TaW in R-3m | EAM (force field) | volume of the conventional unit cell (hexagonal axes, 6 atoms): 105.1 Å³
layered perovskite MnRb2F4 | r²SCAN+U | unit cell volume: 248.5 Å³ | number of atoms in the cell: 14
Ti3GeO8 in Cmmm | r2SCAN | volume of the unit cell (Z = 2): 243.4 Å³
orthorhombic Cr4N in No. 65 | HISS (remark: doubtful: it relaxed to a cell whose proportions differ from the given one's by over 8%) | unit cell volume: 101.4 Å³ | number of formula units Z: 2
tetragonal In2Pd in No. 123 | AM05 | conventional cell volume (3 atoms): 62.39 Å³
tetragonal GaLa2Te in No. 123 | r2SCAN | unit-cell volume (Z = 1): 131.7 Å³
monoclinic VHfN2F2 in No. 6 | PBEsol | volume of the unit cell: 73.00 Å³ | number of formula units Z: 1
LaY3Zr4O14 in R-3m | PBE | unit cell volume (hexagonal axes): 900.8 Å³ | number of atoms in the cell: 66 | volume per atom: 13.65 Å³
hexagonal Sr3Na3P2Sb in No. 189 | r2SCAN | unit cell volume (9 atoms): 245.5 Å³
monoclinic InSn3Ni4 in No. 8 | PBEsol | conventional cell volume (16 atoms): 269.1 Å³ | volume per atom: 16.82 Å³
tetragonal AuNiPt4 in No. 123 | EAM (force field) | volume of the conventional unit cell: 87.83 Å³ | number of atoms in the cell: 6
antiperovskite La3InN in Pm-3m | optB88-vdW | unit cell volume: 138.0 Å³ | number of formula units Z: 1 | volume per atom: 27.60 Å³